compound; symmetry; method; result
CoPt3; Pmm2; r2SCAN; "convex hull distance ΔE_hull 102 meV per atom; cohesion energy 5.47 eV atom⁻¹; N(E_F) 1.06 per eV per atom; bare Sommerfeld coefficient 10.00 mJ/(mol K²); mass density 18.34 g/cc; formation energy E_f calculated with spin–orbit coupling (SOC) -0.021 eV atom⁻¹"
GaFe2; #194; r2SCAN; "convex hull distance ΔE_hull 92 meV per atom; cohesion energy 4.09 eV atom⁻¹; N(E_F) 0.63 per eV per atom; bare Sommerfeld coefficient 4.47 mJ/(mol K²); mass density 7.97 g/cc"
NbAsTe; #71; r2SCAN; "convex hull distance ΔE_hull 82 meV per atom; cohesion energy 4.36 eV atom⁻¹; N(E_F) 0.48 per eV per atom; bare Sommerfeld coefficient 3.39 mJ/(mol K²); mass density 7.65 g/cc; formation energy E_f calculated with spin–orbit coupling (SOC) -0.503 eV atom⁻¹"
In7MgBa12; #148; r2SCAN; "convex hull distance ΔE_hull 86 meV per atom; cohesion energy 2.51 eV atom⁻¹; N(E_F) 0.39 per eV per atom; bare Sommerfeld coefficient 18.4 mJ/(mol K²); mass density 4.27 g/cc"
Au8Pd6Mg; #148; r2SCAN; "convex hull distance ΔE_hull 92 meV per atom; cohesion energy 3.72 eV atom⁻¹; N(E_F) 0.28 per eV per atom; bare Sommerfeld coefficient 10.1 mJ/(mol K²); mass density 14.82 g/cc; formation energy E_f calculated with spin–orbit coupling (SOC) -0.141 eV atom⁻¹"
Ag4ZrHf; #123; r2SCAN; "convex hull distance ΔE_hull 62 meV per atom; cohesion energy 3.94 eV atom⁻¹; N(E_F) 0.31 per eV per atom; bare Sommerfeld coefficient 4.38 mJ/(mol K²); mass density 10.4 g/cc; formation energy E_f calculated with spin–orbit coupling (SOC) -0.018 eV atom⁻¹"
Ni14CoV; #38; r2SCAN; "convex hull distance ΔE_hull 55 meV per atom; cohesion energy 4.66 eV atom⁻¹; N(E_F) 1.13 per eV per atom; bare Sommerfeld coefficient 42.4 mJ/(mol K²); mass density 9.07 g/cc"
Ga2Mg9Sr; #141; r2SCAN; "convex hull distance ΔE_hull 31 meV per atom; cohesion energy 2.04 eV atom⁻¹; N(E_F) 0.47 per eV per atom; bare Sommerfeld coefficient 13.2 mJ/(mol K²); mass density 2.65 g/cc"
Pt5Pd2Ta; #139; r2SCAN; "convex hull distance ΔE_hull 0.0 meV per atom; cohesion energy 6.03 eV atom⁻¹; N(E_F) 0.91 per eV per atom; bare Sommerfeld coefficient 17.20 mJ/(mol K²); mass density 18.45 g/cc; formation energy E_f calculated with spin–orbit coupling (SOC) -0.443 eV atom⁻¹"
Al2Pt8Nb; #12; r2SCAN; "convex hull distance ΔE_hull 68 meV per atom; cohesion energy 6.08 eV atom⁻¹; N(E_F) 0.60 per eV per atom; bare Sommerfeld coefficient 15.6 mJ/(mol K²); mass density 17.02 g/cc; formation energy E_f calculated with spin–orbit coupling (SOC) -0.685 eV atom⁻¹"
Sc2Cu3Ga4; Cmce; r2SCAN; "convex hull distance ΔE_hull 41 meV per atom; cohesion energy 3.88 eV atom⁻¹; N(E_F) 0.54 per eV per atom; bare Sommerfeld coefficient 11.43 mJ/(mol K²); mass density 6.64 g/cc"
Al4ZnNi5; #123; r2SCAN; "convex hull distance ΔE_hull 1 meV per atom; cohesion energy 4.50 eV atom⁻¹; N(E_F) 0.42 per eV per atom; bare Sommerfeld coefficient 10.0 mJ/(mol K²); mass density 6.62 g/cc"